Task: estimate the MACE-MPA-0 (machine-learned potential) result for trigonal barium nickel platinum oxide (Ba2NiPtO6) (No. 156) (remark: doubtful).
Answer: unit cell volume 146.4 Å³ and number of formula units Z 1

Task: estimate the r2SCAN result for MnAl5 (C2/m).
Answer: unit cell volume (12 atoms) 182.2 Å³